First-principles data

Calculations on the Al-Y pair (AlZr–YZr) in baddeleyite (ZrO$_{2}$) with r2SCAN (remark: the host may rearrange around Al_Zr–Y_Zr(0); the host may rearrange around Al_Zr(+1)) yield a binding energy for (Al$_\text{Zr}$-Y$_\text{Zr}$)[0] from Al$_\text{Zr}$[+] + Y$_\text{Zr}$[−] (positive = bound) of 1.27 eV.